Computed values

Calculations on cubic NiW3 (Pm-3m) with DFT (PBE) yield a unit cell volume (Z = 1) of 59.59 Å³.
With TM, we obtain for orthorhombic Al3Ga2N3As2 (Imm2) a unit-cell volume of 294.1 Å³, a number of atoms in the cell of 20 and a volume per atom of 14.71 Å³.
Calculations on cubic CrPd3S4 (P-43m) with DFT (r2SCAN) yield a unit-cell volume of 175.4 Å³ and a number of formula units Z of 1.
Calculations on Sr3Zn2Sn7 (Cmmm) with DFT (r2SCAN) yield a volume of the unit cell of 671.0 Å³ and a number of formula units Z of 2.
With DFT (LDA), we obtain for LiBi (P4/mmm) a cell volume (Z = 1) of 44.56 Å³.
Calculations on YScZr6Cu4 (Amm2) with MACE-MPA-0 (machine-learned potential) yield a unit cell volume (24 atoms) of 483.9 Å³.
With PET-MAD-S 1.6+D3(BJ) (machine-learned potential), we obtain for cubic cesium magnesium fluoride (Pm-3m) a unit cell volume (5 atoms) of 72.80 Å³ and a volume per atom of 14.56 Å³.
With r2SCAN0, we obtain for ErAG (erbium aluminum garnet) a volume of the unit cell (Z = 8) of 1672 Å³ and a volume per atom of 10.45 Å³.
With DFT (r2SCAN), we obtain for tetragonal CuLa3N (P4/mmm) a unit cell volume of 118.1 Å³ and a number of formula units Z of 1.
With DFT (PBEsol), we obtain for hexagonal ZrNbN2 (P-6m2) a cell volume V of 44.20 Å³, a number of atoms in the cell of 4 and a volume per atom of 11.05 Å³.
Calculations on AsNbO4 (Pmn21) with PBE+D3(BJ) yield a unit cell volume (Z = 2) of 178.1 Å³.
With hybrid DFT (HSE06), we obtain for rhombohedral AgGdO2 (R-3m) a unit-cell volume (hexagonal axes) of 208.1 Å³ and a number of atoms in the cell of 12.
With hybrid DFT (HSE06), we obtain for monoclinic Pd2YLa (Pm) a unit cell volume (4 atoms) of 96.36 Å³.
Calculations on BaMgAsH (P3m1) with optB88-vdW yield a volume of the unit cell (Z = 1) of 91.22 Å³.
With r2SCAN+rVV10, we obtain for half-Heusler BiPdLa a unit cell volume of 326.9 Å³, a number of atoms in the cell of 12 and a volume per atom of 27.24 Å³.
Calculations on tetragonal Al4CoFe3 (I4/mmm) with DFT (r2SCAN) yield a conventional cell volume (Z = 2) of 196.0 Å³.
With r2SCAN+rVV10, we obtain for Sr2SnSe3 (P-3m1) a unit cell volume of 177.1 Å³, a number of formula units Z of 1 and a volume per atom of 29.51 Å³.
With DFT (r2SCAN), we obtain for monoclinic AlGaN2 (Cm) a cell volume of 261.8 Å³ and a number of formula units Z of 6.
Calculations on C10H16Cl3N5Os (C2/c) with r2SCAN+rVV10 yield a cell volume of 1470 Å³ and a number of atoms in the cell of 140.
With MACE-MPA-0 (machine-learned potential), we obtain for rhombohedral BiSb7 (R3m) a volume of the conventional unit cell (hexagonal axes) of 792.9 Å³, a number of formula units Z of 3 and a volume per atom of 33.04 Å³.
Calculations on cubic TaLaBa2O6 (Fm-3m) with hybrid DFT (HSE06) yield a unit cell volume (40 atoms) of 654.4 Å³ and a volume per atom of 16.36 Å³.
With DFT (r2SCAN), we obtain for Cs2TlBiO4 (I-4) a volume of the unit cell of 377.6 Å³ and a number of formula units Z of 2.
With r2SCAN+U, we obtain for orthorhombic cesium metavanadate (Pbcm) a unit-cell volume (20 atoms) of 388.2 Å³.
With DFT (PBEsol), we obtain for orthorhombic Ir4MnV3 (Cmmm) a unit cell volume of 212.5 Å³ and a number of atoms in the cell of 16.